{"compound": "ZrGeSi₄N₈", "space_group": "C2/m", "method": "DFT-PBE", "average electron effective mass [m_0]": 0.34}
{"compound": "PtI₂", "space_group": "Pnnm", "method": "r²SCAN+D4", "net spin moment [μ_B/atom]": 0.0}